DFT results

Within r2SCAN+rVV10, Mn2Te2Se (C2/c) is found to have an enthalpy of formation of -0.50 eV per atom.